Simulation summary

- wurtz-stannite Li2CdGeS4: DFT (r2SCAN) modulus of rigidity (G) 18 GPa, Young's modulus E 47 GPa
- ferroelectric orthorhombic HfO2, silicon substituting for hafnium adjacent to strontium substituting for hafnium: hybrid DFT (HSE06) (remark: some electrons of Si_Hf–Sr_Hf(-4) may be the host's own) complex binding energy ((Si(Hf)-Sr(Hf))′′′′ from Si(Hf)′′ + Sr(Hf)′′, isolated defects minus complex) -0.11 eV